| crystal | space group | functional | result |
|---|---|---|---|
| Ge2O6Sn | C2, No. 5 | r2SCAN | cell volume (Z = 2) 264.8 Å³ |
| AgCO3 | R-3c, No. 167 | SevenNet-l3i5 (machine-learned potential) | cell volume (hexagonal axes) 364.8 Å³; number of formula units Z 6 |
| Cd3SnTe5 | P1, No. 1 | r2SCAN+rVV10 | cell volume (9 atoms) 312.9 Å³ |
| Ba2O6SnZr | P4/mmm, No. 123 | PET-MAD-S 1.6 (machine-learned potential) | cell volume (Z = 1) 145.0 Å³ |
| nickel tetrachloroaluminate (NiAl2Cl8) | C2/c, No. 15 | r2SCAN+U+rVV10 | cell volume 1076 Å³; number of atoms in the cell 44; volume per atom 24.46 Å³ |
| anti-CdI2-type tantalum hemicarbide | - | PBE | cell volume (3 atoms) 41.94 Å³ |
| N11Ta3Zr5 | Cm, No. 8 | r2SCAN | cell volume (38 atoms) 540.7 Å³ |
| Cu2IrO3 | C2/m, No. 12 | r2SCAN | cell volume (Z = 4) 282.5 Å³ |